Within r2SCAN, InGa3Sb4 (P-43m) is found to have a cell volume V (8 atoms) of 243.1 Å³ and a volume per atom of 30.39 Å³.